First-principles data

Calculations on Rb₂ZnCl₄ (I4/mmm, No. 139) with PBEsol+D3(BJ) yield a volume of the unit cell (Z = 2) of 368.4 Å³ and a volume per atom of 26.32 Å³.
Calculations on TaW (Cmme, No. 67) with r²SCAN yield a unit cell volume of 135.2 Å³, a number of atoms in the cell of 8 and a volume per atom of 16.90 Å³.
Calculations on TiCo2Zn (Fm-3m) with r²SCAN yield a unit cell volume (Z = 4) of 195.5 Å³.
Calculations on Zn₄La (I4/mmm, No. 139) with vdW-DF-C09 yield a volume of the unit cell of 178.1 Å³ and a number of formula units Z of 2.